At the DFT (r2SCAN) level, Mo2GeSi3 [C2] shows a mean distance from the Mo site to its 10 nearest neighbours of 2.645 Å.